First-principles data

At the r2SCAN meta-GGA level, CuAuZn2 (space group #119) shows an interband ε2 (0.5 eV) of 46, an interband ε2 (0.75 eV) of 31, an interband ε2 (1 eV) of 18, an interband ε2 (1.25 eV) of 31, an interband ε2 (1.5 eV) of 29 and an interband ε2 (2 eV) of 18.